Na$_{4}$Sn$_{4}$C$_{6}$O$_{12}$F$_{6}$ (P$\bar{1}$, no. 2) by r2SCAN meta-GGA => mean atoms-in-molecules (AIM) charge on Na 0.91 e, mean atoms-in-molecules (AIM) charge on Sn 1.50 e, mean atoms-in-molecules (AIM) charge on C 1.75 e, mean atoms-in-molecules (AIM) charge on O -1.27 e, mean atoms-in-molecules (AIM) charge on F -0.81 e
C5H5AgN2O4 (C2/c) by r2SCAN+rVV10 => mean atoms-in-molecules (AIM) charge on Ag 0.71 e, mean atoms-in-molecules (AIM) charge on C 0.34 e, mean atoms-in-molecules (AIM) charge on O -0.73 e, mean atoms-in-molecules (AIM) charge on N -0.24 e, mean atoms-in-molecules (AIM) charge on H 0.20 e
LaRh6Ge3Si (P-6m2) by r2SCAN meta-GGA => mean atoms-in-molecules (AIM) charge on La 1.57 e, mean atoms-in-molecules (AIM) charge on Rh -0.50 e, mean atoms-in-molecules (AIM) charge on Ge 0.18 e, mean atoms-in-molecules (AIM) charge on Si 0.89 e
AlGa$_{2}$Zn$_{6}$ (C2/m, no. 12) by r2SCAN meta-GGA => mean atoms-in-molecules (AIM) charge on Zn -0.09 e, mean atoms-in-molecules (AIM) charge on Ga -0.21 e, mean atoms-in-molecules (AIM) charge on Al 0.97 e
VSnCrO$_{6}$ (P4$_{2}$nm, no. 102) by r2SCAN+U => mean atoms-in-molecules (AIM) charge on Cr 1.94 e, mean atoms-in-molecules (AIM) charge on Sn 2.62 e, mean atoms-in-molecules (AIM) charge on V 2.43 e, mean atoms-in-molecules (AIM) charge on O -1.17 e
La$_{2}$P$_{3}$N$_{7}$ (C2/c, no. 15) by r2SCAN meta-GGA => mean atoms-in-molecules (AIM) charge on La 2.08 e, mean atoms-in-molecules (AIM) charge on P 3.56 e, mean atoms-in-molecules (AIM) charge on N -2.12 e
Ga$_{6}$La (P4/nbm, no. 125) by r2SCAN meta-GGA => mean atoms-in-molecules (AIM) charge on La 1.36 e, mean atoms-in-molecules (AIM) charge on Ga -0.23 e
YLiRb$_{2}$F$_{6}$ (Fm$\bar{3}$m, no. 225) by r2SCAN meta-GGA => mean atoms-in-molecules (AIM) charge on Rb 0.90 e, mean atoms-in-molecules (AIM) charge on Li 0.93 e, mean atoms-in-molecules (AIM) charge on Y 2.34 e, mean atoms-in-molecules (AIM) charge on F -0.84 e
C18H16ClNO (P21) by r2SCAN+rVV10 => mean atoms-in-molecules (AIM) charge on C 0.04 e, mean atoms-in-molecules (AIM) charge on H 0.06 e, mean atoms-in-molecules (AIM) charge on O -0.74 e, mean atoms-in-molecules (AIM) charge on N -0.57 e, mean atoms-in-molecules (AIM) charge on Cl -0.26 e
FeAsP (P21/c) by r2SCAN meta-GGA => mean atoms-in-molecules (AIM) charge on Fe 0.33 e, mean atoms-in-molecules (AIM) charge on As -0.04 e, mean atoms-in-molecules (AIM) charge on P -0.29 e
Sr2Cu(BO3)2 (C2/m, no. 12) by r2SCAN+U => mean atoms-in-molecules (AIM) charge on Sr 1.65 e, mean atoms-in-molecules (AIM) charge on Cu 1.19 e, mean atoms-in-molecules (AIM) charge on B 2.40 e, mean atoms-in-molecules (AIM) charge on O -1.55 e
Al$_{2}$Cu$_{2}$PtNiTi$_{2}$ (P$\bar{4}$m2, no. 115) by r2SCAN meta-GGA => mean atoms-in-molecules (AIM) charge on Ti 1.43 e, mean atoms-in-molecules (AIM) charge on Ni -1.70 e, mean atoms-in-molecules (AIM) charge on Pt -2.59 e, mean atoms-in-molecules (AIM) charge on Cu -0.83 e, mean atoms-in-molecules (AIM) charge on Al 1.54 e
Fe$_{2}$MgBa$_{2}$B$_{2}$P$_{4}$O$_{18}$ (P$\bar{1}$, no. 2) by r2SCAN+U => mean atoms-in-molecules (AIM) charge on Ba 1.69 e, mean atoms-in-molecules (AIM) charge on Mg 1.77 e, mean atoms-in-molecules (AIM) charge on Fe 1.54 e, mean atoms-in-molecules (AIM) charge on B 2.45 e, mean atoms-in-molecules (AIM) charge on P 3.88 e, mean atoms-in-molecules (AIM) charge on O -1.59 e
In$_{5}$Mn (I4/mcm, no. 140) by r2SCAN meta-GGA => mean atoms-in-molecules (AIM) charge on Mn 0.26 e, mean atoms-in-molecules (AIM) charge on In -0.05 e
Ga$_{2}$MnI$_{2}$Cl$_{6}$ (C2/m, no. 12) by r2SCAN+U+rVV10 => mean atoms-in-molecules (AIM) charge on Mn 1.46 e, mean atoms-in-molecules (AIM) charge on Ga 1.46 e, mean atoms-in-molecules (AIM) charge on I -0.33 e, mean atoms-in-molecules (AIM) charge on Cl -0.62 e
Ti5TaO12 (C2/m) by r2SCAN+U => mean atoms-in-molecules (AIM) charge on Ti 2.36 e, mean atoms-in-molecules (AIM) charge on Ta 3.05 e, mean atoms-in-molecules (AIM) charge on O -1.24 e